Simulation summary

With r²SCAN, we obtain for PaO2 in Fm-3m a temperature coefficient of resistivity at 300 K of 0.46 % per K, an electrical resistivity at 77 K of 2.4 uOhm cm, a resistivity of a 8 nm nanowire along the most favorable of the three axes at 300 K of 60 uOhm cm, a current-weighted electron mean free path at 300 K of 4.2 nm, a Drude lifetime τ_D at T = 300 K of 13 fs and an electronic thermal conductivity from the Wiedemann–Franz law at 300 K of 20 W/m·K.